First-principles data

r2SCAN with HSE06 band edges run on cadmium pyroborate (space group P-1, No. 2), indium atom occupying a cadmium lattice site, 2i, frac. coords. 0.25 0.78 0.63, growth conditions minimizing the defect's E_form finished: defect formation energy of the +1 charge state for EF at the valence band edge = -2.62 eV, defect formation energy of the -1 charge state for EF at the valence band edge = 5.66 eV